DFT results

We ran r2SCAN on NaMgAlF6 (Pc) and found that its volume of the unit cell (18 atoms) is 204.5 Å³.
When Dy3Sb5O12 (I-43m) is calculated with r2SCAN, the volume of the unit cell is 1250 Å³ and the number of atoms in the cell is 80.
We ran PBEsol on Ga7PdPr2 (P-4m2, no. 115) and found that its volume of the unit cell (Z = 1) is 190.3 Å³ and its volume per atom is 19.03 Å³.
When Pb2SSe2Sn2Te (Amm2, no. 38) is calculated with rVV10, the volume of the unit cell (16 atoms) is 474.3 Å³ and the volume per atom is 29.64 Å³.
We ran r2SCAN on AlCu2GaSe4 (I-4, no. 82) and found that its volume of the unit cell (16 atoms) is 346.9 Å³.
We ran PBEsol on As2In3Sb (Cm, no. 8) and found that its volume of the unit cell is 364.2 Å³ and its number of atoms in the cell is 12.
When Au8Sb (I4/mmm, no. 139) is calculated with r2SCAN, the volume of the unit cell is 330.3 Å³ and the number of formula units Z is 2.
We ran PET-MAD-S 1.6 (machine-learned potential) on AlCd2CuTe4 (I-42m, no. 121) and found that its volume of the unit cell (Z = 2) is 497.1 Å³.
We ran PET-MAD-S 1.6 (machine-learned potential) on Hg3Te4Zn (P-43m, no. 215) and found that its volume of the unit cell is 268.7 Å³ and its number of formula units Z is 1.
When Ba2CoO6Ru (Fm-3m, no. 225) is calculated with SevenNet-0 (machine-learned potential), the volume of the unit cell (Z = 4) is 539.3 Å³.
We ran r2SCAN on Pb3Si2Sn3 (P3m1, no. 156) and found that its volume of the unit cell is 266.2 Å³ and its number of formula units Z is 1.
We ran r2SCAN on Ba2PtCu2 (Immm) and found that its volume of the unit cell is 243.8 Å³ and its number of formula units Z is 2.
When In4V (Im-3m, no. 229) is calculated with mBEEF, the volume of the unit cell (Z = 2) is 252.1 Å³.
We ran TM on NbSi2Ta2Zr (I4mm, no. 107) and found that its volume of the unit cell (Z = 2) is 206.6 Å³.
When BCuTe (Fm-3, no. 202) is calculated with r2SCAN+rVV10, the volume of the unit cell (144 atoms) is 3201 Å³.
When F6GaH6InN2 (Cm, no. 8) is calculated with PBEsol, the volume of the unit cell is 317.2 Å³ and the number of formula units Z is 2.
We ran MACE-MPA-0+D3(BJ) (machine-learned potential) on ZrO2 (P42/nmc) and found that its volume of the unit cell is 69.18 Å³ and its number of formula units Z is 2.
We ran r2SCAN on BaZrSe3 (I4/mcm) and found that its volume of the unit cell is 569.3 Å³ and its number of formula units Z is 4.
When Li2Se3Si (Imm2, no. 44) is calculated with LAK, the volume of the unit cell is 277.9 Å³ and the number of atoms in the cell is 12.
When BaCa3O4 (Pm-3m, no. 221) is calculated with SevenNet-0 (machine-learned potential), the volume of the unit cell is 133.4 Å³ and the number of formula units Z is 1.
When Sn2S3Se (P-1) is calculated with r2SCAN+D3(BJ), the volume of the unit cell (12 atoms) is 289.6 Å³ and the volume per atom is 24.14 Å³.
When K6NbSbSe8 (R3, no. 146) is calculated with PBEsol, the volume of the unit cell (hexagonal axes, 48 atoms) is 1506 Å³.
We ran PBEsol on Cd4MgS3Te2 (R3m, no. 160) and found that its volume of the unit cell (hexagonal axes, 30 atoms) is 833.9 Å³ and its volume per atom is 27.80 Å³.
When Mg4Pb4SSe4Te3 (P1, no. 1) is calculated with SevenNet-l3i5 (machine-learned potential), the volume of the unit cell is 435.6 Å³, the number of formula units Z is 1 and the volume per atom is 27.23 Å³.
When KLiZnS2 (I-4m2) is calculated with r2SCAN+rVV10, the volume of the unit cell is 200.7 Å³ and the number of formula units Z is 2.
When CdCl6InNa (P-31c, no. 163) is calculated with r2SCAN+rVV10, the volume of the unit cell is 450.5 Å³ and the number of atoms in the cell is 18.
We ran r2SCAN on Gd3OTi (P-4m2, no. 115) (remark: doubtful) and found that its volume of the unit cell is 113.9 Å³, its number of atoms in the cell is 5 and its volume per atom is 22.77 Å³.
We ran r2SCAN on B2Ni3Zn (C2/m, no. 12) and found that its volume of the unit cell is 220.3 Å³ and its number of atoms in the cell is 24.
When AsBi3O4Se3 (Amm2, no. 38) is calculated with r2SCAN, the volume of the unit cell is 427.4 Å³, the number of atoms in the cell is 22 and the volume per atom is 19.43 Å³.
We ran SevenNet-0 (machine-learned potential) on Mg2O6TiZr (P4/mmm, no. 123) and found that its volume of the unit cell is 127.0 Å³, its number of formula units Z is 1 and its volume per atom is 12.70 Å³.
We ran PET-MAD-S 1.6 (machine-learned potential) on clausthalite (PbSe) and found that its volume of the unit cell (Z = 4) is 236.8 Å³.
When Li2MoO6Ti (Pmm2, no. 25) is calculated with CHGNet 0.3.0 (machine-learned potential) (remark: doubtful: it relaxed to a cell whose proportions differ from the given one's by over 8%), the volume of the unit cell is 122.9 Å³ and the number of formula units Z is 1.